Computed values

Formula, Space group, Method, Conventional cell volume (hexagonal axes) [Å³], Number of atoms in the cell
rhombohedral Bi2Te3, R-3m, r2SCAN+D3(BJ), 524.1, 15